First-principles data

1. BaLaRh (R-3m, rhombohedral): r²SCAN+rVV10 volume of the conventional unit cell (hexagonal axes, Z = 6) 662.4 Å³
2. K3NpO4(OH)2·2H2O (P21/c, monoclinic): r²SCAN cell volume 437.8 Å³, number of formula units Z 2
3. U2Os3Si5 (C2/c): r²SCAN volume of the unit cell (40 atoms) 664.8 Å³
4. Ti6Zn2CN (Fm-3m, cubic): r²SCAN conventional cell volume 558.4 Å³, number of atoms in the cell 40
5. Ta2Co2NiSi (Cmcm, orthorhombic): r²SCAN unit cell volume 301.9 Å³, number of formula units Z 4, volume per atom 12.58 Å³
6. NaCuZrSe3 (Pnma, orthorhombic): r²SCAN volume of the conventional unit cell (Z = 4) 540.5 Å³
7. BaBi4Te4Se3 (P-3m1): optB86b-vdW cell volume V 398.9 Å³, number of formula units Z 1
8. VOBrCl (C2, monoclinic): r²SCAN+U+rVV10 volume of the unit cell (Z = 4) 320.2 Å³
9. wurtzite zinc monoxide: PW91 unit cell volume 48.92 Å³, number of formula units Z 2
10. Cd2HgS3 (Cc, monoclinic): GGA-PBEsol unit cell volume (Z = 4) 600.9 Å³
11. BaPoO3 (R-3c): r²SCAN+rVV10 cell volume V (hexagonal axes, 30 atoms) 503.7 Å³
12. Ag3O2 (R-3m, rhombohedral): HSE06 unit cell volume (hexagonal axes) 263.2 Å³, number of atoms in the cell 15